With r2SCAN+rVV10, we obtain for the 2D heterostructure WS2/HfS3 a binding energy between the layers of 17.99 meV/Å^2, an interlayer distance d of 3.359 Å and an interface dipole (ID) of 0.03 eV. Calculations on MnNi4Si (C2/m) with DFT (r2SCAN) yield a Mn 3d electron count per atom (filled states) of 5.7, a barycentre of the filled part of the Mn 3d band referenced to the Fermi energy of -2.97 eV, a Ni 3d electron count per atom (filled states) of 8.9, a barycentre of the filled part of the Ni 3d band referenced to the Fermi energy of -2.11 eV, a Si 3p electron count per atom (filled states) of 3.2 and a barycentre of the filled part of the Si 3p band referenced to the Fermi energy of -4.93 eV. With DFT (PBEsol), we obtain for W5TiN6 (P3m1) a DOS within ~0.4 eV of EF of 0.581 states/eV per atom. Calculations on C12H28Cl2CuN4O10 (P-1) with r2SCAN+rVV10 yield a C 2p electron count per atom (filled states) of 2.8, an occupied C 2p band center relative to the valence band maximum of -5.33 eV, an O 2p electron count per atom (filled states) of 4.7, an occupied O 2p band center relative to the valence band maximum of -4.42 eV, a Cl 3p electron count per atom (filled states) of 1.4 and an occupied Cl 3p band center relative to the valence band maximum of -9.05 eV. Calculations on CB4Cl6O (R3m) (under +4.5% shear between [0001] and [11-20]) with PBEsol+D3(BJ) (remark: doubtful: the result may have an error that comes from the set-up or the analysis) yield an effective mass of electrons of 3.04 m0. With DFT (r2SCAN), we obtain for substitutional Sn on the Al site (Sn(Al)) in KNaAl2Si2 (P4mm) (1/16 substitution) (remark: doubtful: the k-mesh, or the interpolation on it, may be too coarse) a lattice parameter a of 4.195 Å, a lattice constant c of 8.038 Å and a ΔV_atom/V_atom of 1.045 %. Calculations on a complex of substitutional C on the As site and a missing B atom (C(As)–v(B)) in zinc-blende BAs with hybrid DFT (HSE06) (remark: shallow levels aren't counted) yield a highest thermodynamically stable charge state of 0 e and a minimum stable charge of -3 e. With DFT (r2SCAN), we obtain for RuB (Immm) a percent a-axis strain at 1% volumetric strain of 0.48, a relative change in lattice constant b (%) for a volume expansion of 1% of 0.25 and a Δc/c (%) per 1% ΔV/V of 0.26.